Calculated properties

According to r2SCAN, trigonal V$_{2}$W$_{7}$ (P-3m1, no. 164) has a unit-cell parameter a of 4.417 Å, a c of 8.145 Å, a density of 16.76 g/cm3, an average nearest-neighbour interatomic distance of 2.703 Å and a min. internuclear distance of 2.703 Å.

According to r2SCAN+rVV10, the trigonal SiO$_{2}$ (10-10)/orthorhombic YFeO$_{3}$ (110) interface has a shortest distance across the interface of 1.66 Å.